{"compound": "C₁₈H₈N₄Se₂Te₂", "space_group": "P-1", "method": "r2SCAN+rVV10", "percentage of solar radiation absorbed by an opaque slab [%]": 78, "light transmittance τv of a 10 nm layer [%]": 87, "spectral width of the hyperbolic regime [eV]": 0.73, "average interband contribution to Im(ε) in the 800–2500 nm range": 2.2}
{"compound": "PbSiS₂Se₂", "space_group": "C2", "method": "r²SCAN", "formation energy from the elements [eV/atom]": -0.39}
{"compound": "C₁₄H₄S₁₂", "space_group": "P-1", "method": "r2SCAN+rVV10 shifted to the HSE06 gap", "calculated E_onset − Eg [eV]": 0.12, "lowest photon energy with direct absorption coefficient α_dir ≥ 10 μm⁻¹ [eV]": 3.07, "optical absorption coefficient for vertical transitions at a wavelength of 589 nm [per μm]": 1.1, "photovoltaic efficiency limit of a 0.5 μm film from direct optical transitions [%]": 17.0}
{"compound": "FePtAuCu", "space_group": "I-4m2", "method": "GGA-PBEsol", "magnetic moment [μB/atom]": 0.88}
{"compound": "Ti3TaC2", "space_group": "R-3m", "method": "GGA-PBEsol", "volume per atom [Å³/atom]": 13.1}
{"compound": "Y₂SnTe₄", "space_group": "Cm", "system": "under 0.5 GPa", "method": "GLLB-SC", "electron effective mass m* [m_e]": 0.37}
{"compound": "FePd₃Cu", "space_group": "Cmcm", "method": "r²SCAN", "Fe magnetic moment [μB]": 3.49, "Cu magnetic moment [μB]": 0.05}
{"compound": "Li₂Cu₂TeO₆", "space_group": "C2/m", "method": "r2SCAN and HSE06", "static relative permittivity": 11.5}